DFT results

Q: What does r2SCAN+U give for MnPO4F (space group P-1) (at 600 K)?
A: The cubic anharmonic force as a percentage of the harmonic force at classical thermal displacements is 20, the percentage contribution of four-phonon processes to the scattering of heat-carrying phonons is 15 and the percentage of κ_lat carried by phonon coherences is 10.